Simulation summary

| compound | symmetry | method | remark | result |
|---|---|---|---|---|
| CsHfO5H5 | P-1 | r²SCAN | - | net moment per formula unit 0.00 μB |
| Cd8Ir4Gd3 | Fm-3m | PBE+U | another spin order may be lower | total magnetization 22.17 μB per formula unit |